CaLaIrCu [Amm2]; r2SCAN meta-GGA; volume of the unit cell (Z = 2) 188.1 Å³
CsPdCrF<sub>6</sub> [I-4m2, no. 119]; DFT (PBE); unit-cell volume (Z = 2) 376.7 Å³; volume per atom 20.93 Å³
Sn<sub>3</sub>Si<sub>4</sub>Ge<sub>7</sub> [Cm, no. 8]; PET-OMat-S (machine-learned potential); volume of the conventional unit cell (28 atoms) 701.0 Å³; volume per atom 25.04 Å³
Cr<sub>2</sub>SnO<sub>5</sub> [Cmc2<sub>1</sub>, no. 36]; PBE+U; volume of the unit cell 432.3 Å³; number of formula units Z 4
NaAgPdSe2 [Cmc21]; r2SCAN+rVV10; unit-cell volume 407.8 Å³; number of atoms in the cell 20
In<sub>2</sub>NiAg [F-43m, no. 216]; DFT (PBE); conventional cell volume 299.8 Å³; number of atoms in the cell 16
Y2Se2Te [Immm]; MS0; unit cell volume 326.2 Å³; number of formula units Z 2; volume per atom 32.62 Å³
SnSiO<sub>3</sub> [R3m, no. 160]; DFT (PBEsol); volume of the conventional unit cell (hexagonal axes) 149.3 Å³; number of atoms in the cell 15
BaFe(AsO4)2 [C2]; r2SCAN+U; volume of the unit cell 337.9 Å³; number of formula units Z 2
Li2FeSnO4 [I-4m2]; r2SCAN+U; volume of the unit cell 160.2 Å³; number of atoms in the cell 16
PbBeF<sub>6</sub> [R-3, no. 148]; DFT (PBEsol); unit cell volume (hexagonal axes, Z = 3) 278.4 Å³; volume per atom 11.60 Å³
LaYIrO5 [C2/m]; r2SCAN meta-GGA; volume of the unit cell 447.4 Å³; number of formula units Z 4
Hf<sub>2</sub>O [Pnnm, no. 58]; r2SCAN meta-GGA; volume of the conventional unit cell 91.44 Å³; number of atoms in the cell 6
CaGe<sub>2</sub>Al<sub>2</sub> [P4/nmm, no. 129]; HSE06 hybrid DFT; conventional cell volume 212.0 Å³; number of formula units Z 2; volume per atom 21.20 Å³
In2Ga2Al2Sb5As [P1]; DFT-LDA; unit cell volume (Z = 1) 344.6 Å³
Sr<sub>2</sub>CoB<sub>2</sub>O<sub>6</sub> [C2/m, no. 12]; PET-OMat-S (machine-learned potential); cell volume (22 atoms) 260.2 Å³
In<sub>31</sub>TcO<sub>31</sub>N [Cm, no. 8]; r2SCAN meta-GGA; volume of the unit cell (128 atoms) 2324 Å³
Ti<sub>2</sub>Ta<sub>2</sub>O<sub>9</sub> [P2/m, no. 10]; r2SCAN meta-GGA; unit cell volume 165.1 Å³; number of atoms in the cell 13
Ca<sub>4</sub>ZnAg [I422, no. 97]; optPBE-vdW; volume of the conventional unit cell 372.8 Å³; number of formula units Z 2
Ti<sub>4</sub>GeSi<sub>7</sub> [I2<sub>1</sub>2<sub>1</sub>2<sub>1</sub>, no. 24]; r2SCAN meta-GGA; unit cell volume 681.1 Å³; number of formula units Z 4
Ti<sub>8</sub>Sn<sub>15</sub>TeO<sub>48</sub> [Cmm2, no. 35]; HSE06 hybrid DFT; unit cell volume 1662 Å³; number of atoms in the cell 144
Ba<sub>3</sub>PbS<sub>2</sub>O<sub>10</sub> [Cm, no. 8]; SevenNet-l3i5 (machine-learned potential); volume of the conventional unit cell (Z = 2) 582.0 Å³
Pd<sub>6</sub>SiGe<sub>2</sub> [P3, no. 143]; DFT (PBE); unit cell volume 136.8 Å³; number of atoms in the cell 9
BaTe3 [P-421m]; HSE06 hybrid DFT; unit-cell volume 285.1 Å³; number of formula units Z 2; volume per atom 35.64 Å³